1. In(TeO<sub>3</sub>)Cl (space group P2<sub>1</sub>/c): r2SCAN+rVV10 elastic constant (C46) -7.8 GPa